formula  space group  system  method  result
WRu2Zn  Fm-3m  at 10 GPa  vdW-DF3-opt1  lowest optical phonon at the zone centre (negative if imaginary) 150.4 cm⁻¹
Pt2Cu3  R-3m, #166  -  HSE  lowest optical phonon at the zone centre (negative if imaginary) 42.96 cm⁻¹
AlBiSe  P21/m  +2.4% uniaxial strain along [010]  rVV10  lowest optical phonon at the zone centre (negative if imaginary) 45.75 cm⁻¹
In2Ga2Se3Te  R3m  -  rVV10  lowest optical phonon at the zone centre (negative if imaginary) 19.09 cm⁻¹
LiYTe2  R-3m, #166  -  PET-OMAD-S (machine-learned potential)  lowest optical phonon at the zone centre (negative if imaginary) 93.42 cm⁻¹
SrBiAsO6  P312, #149  -  GGA-PBEsol  lowest optical phonon at the zone centre (negative if imaginary) 107.2 cm⁻¹; mean electronic relative permittivity 4.225; long-wavelength refractive index (mean over directions) 2.055; birefringence (extraordinary less ordinary index) -0.368
AgCd2AlTe4  I-42m, #121  -  PET-OMAD-S (machine-learned potential)  lowest optical phonon at the zone centre (negative if imaginary) 36.95 cm⁻¹
CsF2  I4/mmm, #139  shear strain of +1.8% between the [110] and [001] directions  r²SCAN  lowest optical phonon at the zone centre (negative if imaginary) 118.8 cm⁻¹
Cd4Co  I4/m, #87  -  r²SCAN  lowest optical phonon at the zone centre (negative if imaginary) 40.87 cm⁻¹
vacancy-ordered double perovskite Rb2PtBr6  Fm-3m  -  GGA-PBEsol  lowest optical phonon at the zone centre (negative if imaginary) 20.42 cm⁻¹
YAu2Si2  I4/mmm, #139  at the lattice parameters of YFe2Si2  DFT-LDA  lowest optical phonon at the zone centre (negative if imaginary) 106.9 cm⁻¹
zinc blende CdS  -  shear strain of +4.5% between the [001] and [110] directions  GGA-PBEsol  lowest optical phonon at the zone centre (negative if imaginary) 231.5 cm⁻¹
SnO  Pmn21, #31  (001)-plane biaxial strain: +2%  rVV10  lowest optical phonon at the zone centre (negative if imaginary) 93.57 cm⁻¹
YAgS2  P-3m1, #164  -  PET-OMAD-S+D3(BJ) (machine-learned potential)  lowest optical phonon at the zone centre (negative if imaginary) 53.28 cm⁻¹
ScAu2Ga  Fm-3m  -  GGA-PBEsol  lowest optical phonon at the zone centre (negative if imaginary) 72.71 cm⁻¹
MnPb2  I4/mcm, #140  -  r²SCAN  lowest optical phonon at the zone centre (negative if imaginary) 46.55 cm⁻¹
Fe2C  I4/mcm, #140  at the lattice parameters of Fe2B  SevenNet-l3i5 (machine-learned potential)  lowest optical phonon at the zone centre (negative if imaginary) -503.4 cm⁻¹
CaPdH6  R-3m  -  PBEsol+SOC  lowest optical phonon at the zone centre (negative if imaginary) 108.3 cm⁻¹
Lu3HfPd4  Cm, #8  +1.6% strain applied along the [001] axis  PET-OMat-S (machine-learned potential)  lowest optical phonon at the zone centre (negative if imaginary) 46.91 cm⁻¹
Ta4W  R-3m, #166  -1.5% strain applied along the [11-20] axis  HSE  lowest optical phonon at the zone centre (negative if imaginary) 127.7 cm⁻¹
ScZrN2  R-3m, #166  -  HSE  lowest optical phonon at the zone centre (negative if imaginary) 206.1 cm⁻¹
YBiV2O8  I-4m2  -  PET-OMat-S (machine-learned potential)  lowest optical phonon at the zone centre (negative if imaginary) 91.06 cm⁻¹
MgTiGa2  P4/mmm, #123  -0.8% strain applied along the [001] axis  PET-OMAD-S (machine-learned potential)  lowest optical phonon at the zone centre (negative if imaginary) 140.5 cm⁻¹
Ga2SiS  I-42d  -  r2SCAN+D4  lowest optical phonon at the zone centre (negative if imaginary) 84.92 cm⁻¹; mean electronic relative permittivity 10.18; long-wavelength refractive index (mean over directions) 3.190